DFT results

- Cu2FeSiS4 in I-42m, at 300 K: DFT (r2SCAN) frequency below which phonons contribute 50% of κL in 100 nm grains 57 cm-1, frequency below which phonons contribute 90% of κL in 100 nm grains 125 cm-1